Computed values

Calculations on MgCu4P2 (P42/mnm) with DFT (r2SCAN) yield a conventional cell volume (Z = 2) of 189.6 Å³. With DFT (r2SCAN), we obtain for Hf2TiInC (P4/mmm) a conventional cell volume of 86.09 Å³ and a number of formula units Z of 1. Calculations on hexagonal La2O2S (P-3m1) with PBE+D3(BJ) yield a conventional cell volume of 98.21 Å³ and a number of atoms in the cell of 5. Calculations on SnSeTe (P63mc) with DFT (LDA) yield a conventional cell volume of 159.9 Å³, a number of atoms in the cell of 6 and a volume per atom of 26.64 Å³. Calculations on TiNi2In (Fm-3m) with SOGGA yield a conventional cell volume (16 atoms) of 218.2 Å³. With DFT (r2SCAN), we obtain for HgZnSe2 (P4122) a conventional cell volume of 441.8 Å³, a number of atoms in the cell of 16 and a volume per atom of 27.61 Å³. With r2SCAN+rVV10, we obtain for Mg2NiZn3 (R-3m) a conventional cell volume (hexagonal axes, Z = 3) of 266.0 Å³ and a volume per atom of 14.78 Å³. Calculations on Au6AlSn (C2/m) with DFT (r2SCAN) yield a conventional cell volume (Z = 2) of 297.9 Å³. Calculations on In4SeS (Amm2) with DFT (r2SCAN) yield a conventional cell volume (12 atoms) of 309.9 Å³. Calculations on eskolaite (Cr2O3) with DFT (PBEsol) yield a conventional cell volume (hexagonal axes) of 280.5 Å³ and a number of atoms in the cell of 30. Calculations on In4GaScSb6 (Pmm2) with DFT (PBEsol) yield a conventional cell volume (12 atoms) of 404.1 Å³ and a volume per atom of 33.67 Å³. With DFT (r2SCAN), we obtain for Zr6Pd7Ga16 (Fm-3m) a conventional cell volume of 1911 Å³ and a number of formula units Z of 4. With DFT (r2SCAN), we obtain for KIO3 (R3c) a conventional cell volume (hexagonal axes, Z = 6) of 533.1 Å³. Calculations on Ba12GaSi3S20 (Pm) with r2SCAN+rVV10 yield a conventional cell volume (36 atoms) of 969.8 Å³. With DFT (PBEsol), we obtain for ε-Ti2N a conventional cell volume of 72.26 Å³ and a number of formula units Z of 2. Calculations on LaNbO4 (P-4m2) with DFT (PBE) yield a conventional cell volume of 77.01 Å³ and a number of formula units Z of 1.